DFT results

BaAcSbTe (R3m, No. 160); HSE; computed E_gap: 1.04 eV